Calculated properties

1. GaInS2 (R3m): GGA-PBEsol (remark: doubtful: it relaxed to a cell whose proportions differ from the given one's by over 8%) volume of the unit cell (hexagonal axes) 239.0 Å³, number of formula units Z 3
2. FeRuSc2 (#123): HSE (remark: doubtful) volume of the unit cell 68.73 Å³, number of formula units Z 1
3. GaInZn (#129): rev-vdW-DF2 volume of the unit cell (Z = 2) 121.1 Å³
4. PbBaO3 (#74): B3LYP volume of the unit cell (20 atoms) 324.0 Å³, volume per atom 16.20 Å³
5. AuK2BrCl3 (#38): r²SCAN volume of the unit cell (14 atoms) 429.0 Å³
6. MoWN2 (#194): DFT-LDA volume of the unit cell 78.29 Å³, number of atoms in the cell 8
7. AsTeI (#156): vdW-DF3-opt2 volume of the unit cell 94.29 Å³, number of atoms in the cell 3
8. Au2LiAs (#5): r²SCAN volume of the unit cell (Z = 8) 631.7 Å³
9. PbNiCoCd (#216): r²SCAN volume of the unit cell (16 atoms) 261.2 Å³
10. NbNiBa4O8 (#65): PBE+U volume of the unit cell (Z = 2) 446.9 Å³
11. Ga2AuAgSe4 (#82): r2SCAN+rVV10 volume of the unit cell 388.6 Å³, number of formula units Z 2
12. NbScY2O7 (#63): MACE-MPA-0 (machine-learned potential) volume of the unit cell (Z = 4) 573.9 Å³
13. Cu3AuN (Pm-3m): rev-vdW-DF2 volume of the unit cell 61.56 Å³, number of atoms in the cell 5
14. AlGa5N6 (#157): GGA-PBEsol volume of the unit cell 134.6 Å³, number of formula units Z 1
15. Hf2Te (#12): GGA-PBEsol volume of the unit cell 555.5 Å³, number of atoms in the cell 24, volume per atom 23.15 Å³
16. Ni4RhW (#216): GGA-PBEsol volume of the unit cell 276.1 Å³, number of formula units Z 4, volume per atom 11.50 Å³
17. AgKIn2O2 (Cm): optB88-vdW (remark: doubtful: it relaxed to a cell whose proportions differ from the given one's by over 8%) volume of the unit cell 257.0 Å³, number of formula units Z 2
18. Ta3Hf2C5 (#166): MACE-MPA-0 (machine-learned potential) volume of the unit cell (hexagonal axes, 30 atoms) 348.2 Å³, volume per atom 11.61 Å³
19. Ga4V2Er (#139): r²SCAN volume of the unit cell (Z = 2) 228.6 Å³
20. Ru2Ge3 (P-4c2): r²SCAN volume of the unit cell (20 atoms) 305.6 Å³, volume per atom 15.28 Å³
21. Hg2Cd3SeTe4 (#160): r²SCAN volume of the unit cell (hexagonal axes) 1021 Å³, number of formula units Z 3
22. FeZrSi (#189): r²SCAN volume of the unit cell (Z = 3) 138.0 Å³
23. Be4LiP3 (#63): HSE volume of the unit cell (32 atoms) 421.8 Å³
24. Heusler InAu2Y: PET-OMat-S (machine-learned potential) volume of the unit cell 340.1 Å³, number of atoms in the cell 16